First-principles data

formula  symmetry  theory  remark  ratio of bulk modulus to shear modulus  v_l [km s⁻¹]  shear sound velocity [km s⁻¹]  mean sound speed [km s⁻¹]  Debye temperature [K]  theoretical minimum κ_L [W/(m·K)]
La6NiAg  I4/mmm  r2SCAN  metallic, and in good metals electrons carry most of the heat  2.25  2.94  1.55  1.74  163  0.34
FeUSe3  Cmcm  r2SCAN  -  2.01  3.97  2.17  2.42  257  0.59
TeSe2  C2  r²SCAN+rVV10  -  1.65  2.70  1.56  1.73  168  0.34
Ca6YS8  Fm-3m  r2SCAN  metallic, and in good metals electrons carry most of the heat  1.88  5.82  3.25  3.61  371  0.81
MgTi2Ir2  P4/mbm  r2SCAN  metallic, and in good metals electrons carry most of the heat  3.13  4.93  2.34  2.63  308  0.83
VMoTeSe3  P3m1  r²SCAN+rVV10  metallic, and in good metals electrons carry most of the heat  1.60  3.55  2.07  2.30  245  0.55
Ca2Ag4Zn3Ga  P-4m2  r2SCAN  metallic, and in good metals electrons carry most of the heat  6.00  3.53  1.30  1.48  161  0.46
Rb2Cr2US6  C2/m  r²SCAN+rVV10  -  2.01  4.18  2.29  2.55  261  0.57
SrCa3Ni  Pm-3m  r2SCAN  metallic, and in good metals electrons carry most of the heat  1.74  4.17  2.38  2.64  238  0.45
PbReO4Cl  Pmn2_1  r2SCAN  -  1.70  2.57  1.48  1.64  188  0.46
Ta7Mo  C2/m  r2SCAN  metallic, and in good metals electrons carry most of the heat  2.97  4.36  2.10  2.36  270  0.70
V4GaC2  Cmcm  r2SCAN  metallic, and in good metals electrons carry most of the heat  1.84  7.72  4.33  4.82  642  1.8
Pr2NiGa12  P4/nbm  r2SCAN  metallic, and in good metals electrons carry most of the heat  1.50  4.62  2.74  3.04  341  0.80
C7H11KO9S  P-1  r²SCAN+rVV10  -  2.53  4.08  2.07  2.32  325  1.0
Ba3Cu2Al9  Immm  r2SCAN  metallic, and in good metals electrons carry most of the heat  1.32  5.00  3.07  3.39  353  0.76
C6H4F2  P2_1/c  r²SCAN+rVV10  -  2.82  3.15  1.54  1.73  241  0.76
Ag7Au  Fm-3m  r2SCAN  metallic, and in good metals electrons carry most of the heat  3.72  3.60  1.60  1.81  208  0.57
Ca2B6O11  P2_1/c  r2SCAN  -  1.55  7.98  4.70  5.21  727  2.1
Sc2Ir2Zn  Immm  r2SCAN  metallic, and in good metals electrons carry most of the heat  3.47  4.51  2.05  2.32  266  0.71
Ba3Pd2Ag  R-3c  r2SCAN  metallic, and in good metals electrons carry most of the heat  2.97  2.86  1.38  1.55  144  0.30
LiCrSi2O6  C2/c  r²SCAN+U  -  1.73  8.37  4.79  5.32  730  2.1
Ba2RhAu  Amm2  r2SCAN  metallic, and in good metals electrons carry most of the heat  2.28  2.52  1.32  1.48  141  0.29
Y3NiZn3Ge2  P-62m  r2SCAN  metallic, and in good metals electrons carry most of the heat  1.65  4.98  2.88  3.20  358  0.84
Sr2InGeS5  Cmc2_1  r2SCAN  metallic, and in good metals electrons carry most of the heat  1.93  4.46  2.47  2.75  285  0.63